First-principles data

compound & symmetry & method & unit cell volume [Å³] & number of atoms in the cell & volume per atom [Å³] \\
\hline
AlCuPt & Imma & MACE-MPA-0 (machine-learned potential) & 164.1 & 12 & 13.68 \\